Compound & Space group & Method & Quadrupole coupling size (Ni) [MHz] & Highest NQR line (Ni) [MHz] \\
\hline
Cu₄NiLa & P-6m2 & r2SCAN meta-GGA & 2.86 & 1.43 \\